{"compound": "wurtzite AlSb", "space_group": "P6₃mc", "system": "(112̄0) surface, thickness t = 8.7 Å", "method": "PBEsol+D3(BJ)", "remark": "doubtful: it includes the strain energy of another functional's geometry", "surface energy [J/m2]": 0.8}
{"compound": "tetragonal Pt₅AuSn₂", "space_group": "I4mm", "system": "(103) surface", "method": "r2SCAN", "surface energy [J/m2]": 1.0}
{"compound": "tetragonal VPt", "space_group": "P4/mmm", "system": "(102) surface", "method": "PBE", "surface energy [J/m2]": 2.6}
{"compound": "MgCdSe2", "space_group": "P3m1", "system": "(11-20) surface, 10.7 Å film", "method": "PET-OMAD-S (machine-learned potential)", "surface energy [J/m2]": 0.4}
{"compound": "cubic perovskite CsPbF₃", "system": "(110) surface", "method": "r2SCAN", "surface energy [J/m2]": 0.1}
{"compound": "WMo", "space_group": "Cmmm", "system": "(100) surface, 11.1 Å film", "method": "PBEsol", "remark": "doubtful: it includes the strain energy of another functional's geometry", "surface energy [J/m2]": 3.9}
{"compound": "CaScAu2", "space_group": "Fm-3m", "system": "(110) surface", "method": "r2SCAN+rVV10", "surface energy [J/m2]": 1.0}
{"compound": "tetragonal Li₄BaNi", "space_group": "P4/nbm", "system": "(001) surface, spin-unpolarized", "method": "r2SCAN", "surface energy [J/m2]": 0.4}
{"compound": "orthorhombic Ag₂PdSn", "space_group": "Pmmn", "system": "(100) surface, thickness t = 9.2 Å", "method": "PET-OMat-S (machine-learned potential)", "surface energy [J/m2]": 0.7}
{"compound": "tetragonal WPt", "space_group": "P4/mmm", "system": "(110) surface, thickness t = 11.6 Å", "method": "PBE", "surface energy [J/m2]": 2.6}
{"compound": "orthorhombic Cd₂SnO₄", "system": "(010) surface, thickness t = 5.0 Å", "method": "CHGNet 0.3.0+D3(BJ) (machine-learned potential)", "surface energy [J/m2]": 1.0}
{"compound": "monoclinic MgSiO₃", "space_group": "C2/m", "system": "(100) surface, thickness t = 12.6 Å", "method": "PBE+D3(BJ)", "remark": "doubtful: it includes the strain energy of another functional's geometry", "surface energy [J/m2]": 0.5}